DFT results

## amorphous Si67C33 at 2.599 g/cm³
r2SCAN+rVV10 results
remark: a learned potential made the glass
pressure: -4.7 GPa